Calculated properties

Within r2SCAN with HSE06 band edges, substitutional Cl on the O site in alpha-magnesium orthogermanate (Wyckoff 8d, x = 0.16, y = 0.52, z = 0.27) is found to have a zero phonon line (hole capture at charge -1) of 4.39 eV. Within r²SCAN, monoclinic Ba₂BiCmO₆ (space group P2₁/c) is found to have a calculated band gap with spin-orbit coupling of 0.81 eV. Within r2SCAN+U, monoclinic Li₂Fe₃SnO₈ (space group Cc) is found to have a rms displacement along one axis at 0 K (Li) of 0.080 Å, a rms displacement along one axis at 0 K (Fe) of 0.039 Å, a rms displacement along one axis at 0 K (Sn) of 0.031 Å and a rms displacement along one axis at 0 K (O) of 0.054 Å. Within r²SCAN, FeCoGa2 (space group P4/mmm) is found to have a volume of 12.2 Å³ per atom. monoclinic NaYMnWO₆ (space group P2₁) was studied in HSE06, where its calculated least direct gap equals 3.45 eV and its calculated band gap with spin-orbit coupling equals 3.33 eV. cubic NbFeCo₄ (space group F4̄3m) was studied in LDA (remark: doubtful: it includes the strain energy of another functional's geometry), where its formation energy equals -0.11 eV per atom. Within r²SCAN, a dilute alloy of Te in Cu is found to have a slope of the stacking-fault energy of -9.820 mJ/m² per at.%, a stacking-fault energy of the pure metal of 51.074 mJ/m² and a volume added per dissolved atom of 13.357 Å³. K2AgNiBr6 (space group I4/m) was studied in r2SCAN+U+rVV10, where its magnetic moment equals 0.10 μB per atom.